Calculated properties

With r²SCAN, we obtain for Cu5Ba10O17 (P-1, No. 2) a conventional cell volume (Z = 1) of 522.2 Å³. With r²SCAN+rVV10, we obtain for Ag3RbCs2Sb2 (R-3m, No. 166) a volume of the unit cell (hexagonal axes, Z = 3) of 853.9 Å³. Calculations on CuCsS6 (P-1, No. 2) with GGA-PBE (remark: it relaxed far from the starting structure) yield a conventional cell volume (Z = 4) of 934.7 Å³. With PBE+D3(BJ), we obtain for WReS2Te2 (P-6m2) a conventional cell volume of 124.9 Å³ and a number of formula units Z of 1. Calculations on VF2 (vanadium difluoride) (Pbca, No. 61) with r²SCAN yield a unit cell volume of 277.2 Å³ and a number of formula units Z of 8. Calculations on Ca2Al3Sn (R-3m) with r²SCAN yield a cell volume V (hexagonal axes, 18 atoms) of 406.1 Å³. With r²SCAN, we obtain for CaSrO2 (R-3m, No. 166) a unit cell volume (hexagonal axes) of 185.2 Å³ and a number of formula units Z of 3. Calculations on α-lithium aluminium oxide (R-3m, No. 166) with GGA-PBE yield a volume of the conventional unit cell (hexagonal axes) of 98.95 Å³ and a number of atoms in the cell of 12. With r²SCAN+SOC, we obtain for RhCaSi (P4/nmm, No. 129) a unit cell volume of 117.2 Å³, a number of formula units Z of 2 and a volume per atom of 19.54 Å³. Calculations on TiZr4In (P2/m) with HISS yield a volume of the unit cell of 132.8 Å³ and a number of formula units Z of 1. Calculations on LaSbIn2O6 (R32, No. 155) with MACE-MPA-0 (machine-learned potential) yield a cell volume (hexagonal axes, Z = 3) of 426.2 Å³. With RPBE, we obtain for α-antimony dioxide a volume of the conventional unit cell of 338.9 Å³ and a number of atoms in the cell of 24.